{"compound": "Ba2InGaO5", "space_group": "Imma", "system": "Ba vacancy", "method": "r2SCAN with HSE06 band edges", "remark": "further charges may be stable", "zero phonon line (electron capture at charge -1) [eV]": 2.29, "relaxation energy (electron capture at charge -1) [eV]": 0.92, "mean phonon energy (electron capture at charge -1) [meV]": 43, "lower bound on the Huang Rhys factor (electron capture at charge -1)": 21.5, "classical barrier to nonradiative capture (electron capture at charge -1) [eV]": 0.52, "emission peak if radiative (electron capture at charge -1) [eV]": 1.38}